r2SCAN+SOC gives CaZrTiPt2 (I-4m2) a calculated band gap E_g of 0.0 eV.

r²SCAN gives La8Ga2Ge (C2/m) a calculated band gap E_g of 0.0 eV.